Calculated properties

vdW-DF2 gives KBeAs (space group P-6m2, no. 187) a B0 of 38 GPa.
r²SCAN predicts that Pt2TiGa (space group Pmmn, no. 59) has a B0 of 208 GPa.
r²SCAN gives Ag2SF (space group Imma) a B0 of 84 GPa.
r²SCAN predicts that VCrAlC (space group P-3m1) has a B0 of 162 GPa. As measured, VCrAlC (MAX 211, P63/mmc) has a bulk modulus of 219 GPa (anvil cell compression).
r²SCAN predicts that Y2Fe6Co6P7 (space group P-6, no. 174) has a B0 of 167 GPa.
r²SCAN gives CaNi2In (space group Pmma, no. 51) a B0 of 74 GPa.
PBEsol predicts that LiLuSi2O6 (space group R-3, no. 148) has a B0 of 150 GPa.
r²SCAN predicts that ruthenarsenite (RuAs) has a B0 of 188 GPa.
r²SCAN predicts that Ti3Fe2Zn (space group P4/mmm) has a B0 of 119 GPa.
r²SCAN gives Y8SiP3Se4 (space group R-3m) a B0 of 82 GPa.
PBEsol gives NbCo2B4 (space group Immm, no. 71) (cell parameters taken from CrCo2B4) a B0 of 466 GPa.
r²SCAN predicts that Y2Ni2O7 (space group Fd-3m) has a B0 of 207 GPa.
PBEsol predicts that NaBaBO3 (space group C2/m, no. 12) has a B0 of 71 GPa.
r²SCAN predicts that YHf2N3 (space group P-3m1, no. 164) has a B0 of 241 GPa.
r²SCAN+U predicts that MnFeGa2Rh4O12 (space group P-6m2, no. 187) has a B0 of 222 GPa.
r²SCAN predicts that Mn4Al3 (space group C2/m, no. 12) has a B0 of 74 GPa.
MACE-MPA-0 (machine-learned potential) gives V12CoPd3 (space group Fm-3, no. 202) a B0 of 159 GPa.
r²SCAN gives Mg6In2Al (space group P-62m) a B0 of 48 GPa.
r²SCAN gives In6Ge2IrO8 (space group Fm-3m, no. 225) a B0 of 123 GPa.
r²SCAN+rVV10 gives CuIrTe4 (space group C2/m, no. 12) a B0 of 55 GPa.
r²SCAN predicts that MoSBr (space group F-43m, no. 216) has a B0 of 58 GPa.
r²SCAN gives Zr4Ni2S (space group C2/m) a B0 of 132 GPa.
r²SCAN+rVV10 gives C18H16CdN14O2 (space group P-1, no. 2) a B0 of 28 GPa.
r²SCAN predicts that AgCu2MnS4 (space group I-42m) has a B0 of 72 GPa.